1. hexagonal Ba1 Ca1 Pt2 (P-6m2, No. 187): r2SCAN meta-GGA formation energy relative to the convex hull 65 meV per atom, atomisation energy per atom 4.74 eV atom⁻¹, D(EF) 0.33 per eV per atom, bare linear specific-heat coefficient γb 3.12 mJ/(mol K²), crystallographic density Dx 8.60 g/cc, ΔEf with SOC -0.813 eV atom⁻¹
2. rhombohedral Pt2 Rb1 S3 (R-3m, No. 166): r2SCAN meta-GGA phonon entropy Sph(50 K) 34.2 J/(mol K), phonon entropy Sph(100 K) 78.0 J/(mol K), phonon entropy Sph(200 K) 148.8 J/(mol K), phonon entropy Sph(298 K) 200.4 J/(mol K), phonon entropy Sph(600 K) 299.4 J/(mol K), phonon entropy Sph(1000 K) 374.4 J/(mol K)
3. monoclinic As1 O4 Zr1 (Cm, No. 8): r2SCAN meta-GGA phonon entropy Sph(50 K) 8.4 J/(mol K), phonon entropy Sph(100 K) 30.6 J/(mol K), phonon entropy Sph(200 K) 78.6 J/(mol K), phonon entropy Sph(298 K) 118.8 J/(mol K), phonon entropy Sph(600 K) 206.4 J/(mol K), phonon entropy Sph(1000 K) 277.8 J/(mol K)
4. tetragonal Al4 Ti2 Zr1 (I4/mmm, No. 139): r2SCAN meta-GGA formation energy relative to the convex hull 31 meV per atom, atomisation energy per atom 4.69 eV atom⁻¹, D(EF) 0.54 per eV per atom, bare linear specific-heat coefficient γb 8.82 mJ/(mol K²), crystallographic density Dx 4.07 g/cc
5. tetragonal Ag3 Au1 In4 Sr2 (P-4m2, No. 115): r2SCAN meta-GGA formation energy relative to the convex hull 43 meV per atom, atomisation energy per atom 2.92 eV atom⁻¹, D(EF) 0.44 per eV per atom, bare linear specific-heat coefficient γb 10.5 mJ/(mol K²), crystallographic density Dx 7.57 g/cc, ΔEf with SOC -0.405 eV atom⁻¹
6. B6AsP5 (C222): r2SCAN, harmonic r2SCAN first phonon gap ω_top/ω_bottom (no gap = 1) 1.29, r2SCAN zero-point vibrational energy 98.9 meV per atom, vibrational entropy S_vib at 298 K (r2SCAN) 127 J/(mol K)
7. cubic O6 Rh1 Sr2 Zr1 (Fm-3m, No. 225): r2SCAN meta-GGA formation energy relative to the convex hull 9 meV per atom, atomisation energy per atom 5.90 eV atom⁻¹, D(EF) 0.32 per eV per atom, bare linear specific-heat coefficient γb 7.6 mJ/(mol K²), crystallographic density Dx 5.94 g/cc
8. cubic Co1 Ga1 Rh1 Ti1 (F-43m, No. 216): PBEsol+DMFT Sommerfeld parameter γ 15.820 mJ/(mol K²)